DFT results

We ran r2SCAN on a (112) slab of Ta$_6$Mo (space group C2/m) and found that its WF is 4.8 eV.

When a (201) slab of LaInO (space group P4/nmm) is calculated with r2SCAN, the WF is 2.6 eV.

When a (110) slab of Y$_2$MgCu$_2$ (space group P4/mbm) (top layer 2 Mg, then Y) is calculated with r2SCAN, the WF is 3.5 eV.

We ran r2SCAN on a (110) slab of Zr$_3$TiO (space group Pm$\bar{3}$m) (top layer half a layer of Zr, then ZrTiO) and found that its WF is 3.1 eV.